Calculated properties

MgCoCr₄O₈ in No. 216
functional: r2SCAN+U
conventional cell volume (Z = 4): 581.3 Å³
volume per atom: 10.38 Å³

ScYPt₂ in No. 123
functional: DFT-r2SCAN
conventional cell volume: 77.44 Å³
number of atoms in the cell: 4